Calculated properties

## tetragonal ordered Ge0.5Si0.5O2 (I-4)
AMSET (on r2SCAN's bands) results
mobility of electrons in the photodiode: 55.3 cm²/(V s)
mobility of holes in the photodiode: 0.7 cm²/(V s)